DFT results

Crystal; Symmetry; Method; Remark; Result
Cm6HfO12; R-3, #148; r2SCAN meta-GGA; may be too low, without LO-TO splitting; highest phonon frequency 675 cm-1
cubic perovskite cesium cadmium bromide; -; r²SCAN+rVV10; -; "highest phonon frequency 194 cm-1; highest longitudinal phonon frequency at gamma 192 cm-1"